[r²SCAN] tetragonal Zn2Ni9Sb in No. 123: heat of formation = -0.11 eV/atom
[GGA-PBEsol] hexagonal PdCuCo10 in No. 187: heat of formation = 0.07 eV/atom
[GAM] Co4Pt in Immm: heat of formation = -0.02 eV/atom
[LAK] monoclinic Ti6C5Se in No. 12 (remark: doubtful: it includes the strain energy of another functional's geometry): heat of formation = -0.82 eV/atom